Calculated properties

| Crystal | Space group | Functional | Imaginary dielectric function ε_2 (interband only) at 3 eV | Imaginary dielectric function ε_2 (interband only) at 5 eV |
|---|---|---|---|---|
| barium palladium phosphide BaPdP2 | Cmcm | r²SCAN | 7.0 | 6.8 |